First-principles data

tetragonal Ag2 Gd3 Ni1 [P4/mmm] | PBEsol+DMFT | electronic heat capacity coefficient: 11.754 mJ/(mol K²)